Computed values

r2SCAN run on CaMg5Au2 (space group Immm) finished: optical dielectric constant (real part, 633 nm) = -17, absorptive part ε_2 of the complex permittivity for 633 nm light = 12
r2SCAN run on Ag5Au7 (space group #12) finished: optical dielectric constant (real part, 633 nm) = -15, absorptive part ε_2 of the complex permittivity for 633 nm light = 2.4
r2SCAN run on Au5Sb (space group #123) finished: optical dielectric constant (real part, 633 nm) = -15, absorptive part ε_2 of the complex permittivity for 633 nm light = 23
r2SCAN run on Nb6NiGa2 (space group #189) finished: optical dielectric constant (real part, 633 nm) = 3.2, absorptive part ε_2 of the complex permittivity for 633 nm light = 29
r2SCAN run on Co4Zn3 (space group #139) finished: optical dielectric constant (real part, 633 nm) = -12, absorptive part ε_2 of the complex permittivity for 633 nm light = 24
r2SCAN run on La8PtAu2 (space group #12) finished: optical dielectric constant (real part, 633 nm) = -12, absorptive part ε_2 of the complex permittivity for 633 nm light = 23
r2SCAN run on PuIn3 (space group #221) finished: optical dielectric constant (real part, 633 nm) = -14, absorptive part ε_2 of the complex permittivity for 633 nm light = 31
r2SCAN run on FeCoNiIr (space group #47) finished: optical dielectric constant (real part, 633 nm) = -8.8, absorptive part ε_2 of the complex permittivity for 633 nm light = 33
r2SCAN run on Sc3Ir2 (space group #164) finished: optical dielectric constant (real part, 633 nm) = 13, absorptive part ε_2 of the complex permittivity for 633 nm light = 21
r2SCAN run on Au2GeBi (space group R-3m) finished: optical dielectric constant (real part, 633 nm) = -23, absorptive part ε_2 of the complex permittivity for 633 nm light = 23
r2SCAN run on CaRhAg (space group Imma) finished: optical dielectric constant (real part, 633 nm) = -3.2, absorptive part ε_2 of the complex permittivity for 633 nm light = 17
r2SCAN run on Sc4Cu3Ga16 (space group #123) finished: optical dielectric constant (real part, 633 nm) = -7.3, absorptive part ε_2 of the complex permittivity for 633 nm light = 34
r2SCAN run on Zr4GeC3 (space group #194) finished: optical dielectric constant (real part, 633 nm) = 2.0, absorptive part ε_2 of the complex permittivity for 633 nm light = 19
r2SCAN run on Ca2IrAuN (space group #123) finished: optical dielectric constant (real part, 633 nm) = -5.6, absorptive part ε_2 of the complex permittivity for 633 nm light = 13
r2SCAN run on Ti4Te5S (space group C2/m) finished: optical dielectric constant (real part, 633 nm) = 2.5, absorptive part ε_2 of the complex permittivity for 633 nm light = 14
r2SCAN run on YSc2Se4 (space group P2/m) finished: optical dielectric constant (real part, 633 nm) = 5.4, absorptive part ε_2 of the complex permittivity for 633 nm light = 0.92
r2SCAN run on MgPdCuAg (space group F-43m) finished: optical dielectric constant (real part, 633 nm) = -9.6, absorptive part ε_2 of the complex permittivity for 633 nm light = 6.5
r2SCAN run on PuOs2Si2 (space group I4/mmm) finished: optical dielectric constant (real part, 633 nm) = 2.4, absorptive part ε_2 of the complex permittivity for 633 nm light = 14
r2SCAN run on SnMo6S8 (space group #148) finished: optical dielectric constant (real part, 633 nm) = 15, absorptive part ε_2 of the complex permittivity for 633 nm light = 12
r2SCAN run on Ca3Zn4 (space group Cmcm) finished: optical dielectric constant (real part, 633 nm) = -11, absorptive part ε_2 of the complex permittivity for 633 nm light = 12
r2SCAN run on Hf8CN4 (space group R-3m) finished: optical dielectric constant (real part, 633 nm) = 1.6, absorptive part ε_2 of the complex permittivity for 633 nm light = 20
r2SCAN run on Y3Pt3Zn (space group #63) finished: optical dielectric constant (real part, 633 nm) = -7.5, absorptive part ε_2 of the complex permittivity for 633 nm light = 15
r2SCAN run on YNiSb (space group #186) finished: optical dielectric constant (real part, 633 nm) = 15, absorptive part ε_2 of the complex permittivity for 633 nm light = 32
r2SCAN run on ZnAl5 (space group #8) finished: optical dielectric constant (real part, 633 nm) = -61, absorptive part ε_2 of the complex permittivity for 633 nm light = 17